Simulation summary

GaMg2Ge2P5 in C2221 / r2SCAN meta-GGA / total spin moment per formula unit: 0.00 μB
NiMnF4 in Cmmm / PBE0 / total spin moment per formula unit: 3.0 μB
VEuO4 in I41/amd / HSEsol / total spin moment per formula unit: 6.0 μB
epsilon-FeO2H in Pmn21 / r2SCAN+rVV10 / total spin moment per formula unit: 0.00 μB
Ta2YN2 in R-3m / r2SCAN meta-GGA / total spin moment per formula unit: 0.00 μB
MoVC in P3m1 / r2SCAN meta-GGA / total spin moment per formula unit: 0.00 μB
InNbHf2 in P4/mmm / r2SCAN+rVV10 / total spin moment per formula unit: 0.00 μB
InZn3Sc4 in R-3m / r2SCAN meta-GGA / total spin moment per formula unit: 0.00 μB
HgN2O6 in Ccce / r2SCAN+rVV10 / total spin moment per formula unit: 0.00 μB
Sc3Ni20P6 in Fm-3m / r2SCAN meta-GGA / total spin moment per formula unit: 0.00 μB
Al5Ga4Ca3 in P4/mmm / r2SCAN meta-GGA / total spin moment per formula unit: 0.00 μB
W2TiO6 in P42/mnm / r2SCAN+U / total spin moment per formula unit: 0.00 μB
C3N in R-3m / r2SCAN+rVV10 / total spin moment per formula unit: 0.00 μB
La2Co3Ir3Rh4 in Imm2 / DFT (PBEsol) (remark: another spin order may be lower) / total spin moment per formula unit: 4.31 μB
Sc6Te2Se in C2/m / r2SCAN meta-GGA / total spin moment per formula unit: 0.00 μB
Pd3Pt2Fe3 in P-4m2 / DFT-LDA (remark: another spin order may be lower) / total spin moment per formula unit: 10.57 μB